First-principles data

r²SCAN+rVV10 predicts that Pu2Br8F (C2/m) has a bandgap calculated with spin–orbit coupling (SOC) of 0.00 eV.
r²SCAN + spin-orbit coupling predicts that AuCr$_{4}$Se$_{8}$ (F$\bar{4}$3m) has an orbital magnetic moment of gold with spins along the a axis of 0.042 μB and an orbital magnetic moment of chromium with spins along the a axis of -0.012 μB.